Calculated properties

[r2SCAN+rVV10] Rb2NaLiO2 (Ibam): energy above the convex hull = 38 meV/atom, E_coh = 3.07 eV atom⁻¹, mass per unit volume = 4.02 g/cm^3
[r2SCAN] Ti2O(AsO4)2·H2O (C2): energy above the convex hull = 0.0 meV/atom, E_coh = 5.04 eV atom⁻¹, mass per unit volume = 3.69 g/cm^3
[r2SCAN+rVV10] CsThBS4 (No. 11): energy above the convex hull = 0.0 meV/atom, E_coh = 5.27 eV atom⁻¹, mass per unit volume = 4.86 g/cm^3, formation energy with SOC = -1.591 eV atom⁻¹
[r2SCAN] Na2Sr3PbO6 (No. 12): energy above the convex hull = 56 meV/atom, E_coh = 4.46 eV atom⁻¹, mass per unit volume = 5.62 g/cm^3, formation energy with SOC = -2.159 eV atom⁻¹
[r2SCAN+rVV10] C3H12Ga2N2Se7 (No. 4): energy above the convex hull = 16 meV/atom, E_coh = 3.62 eV atom⁻¹, mass per unit volume = 3.40 g/cm^3
[r2SCAN] BaBiPuO6 (No. 163): energy above the convex hull = 86 meV/atom, E_coh = 5.03 eV atom⁻¹, mass per unit volume = 6.98 g/cm^3, formation energy with SOC = -2.309 eV atom⁻¹
[r2SCAN] CaDyCuSe3 (No. 63) (remark: 4f levels left out): energy above the convex hull = 0.0 meV/atom, mass per unit volume = 6.00 g/cm^3
[r2SCAN+U+rVV10] CsCoCrCl6 (No. 5): energy above the convex hull = 45 meV/atom, mass per unit volume = 2.91 g/cm^3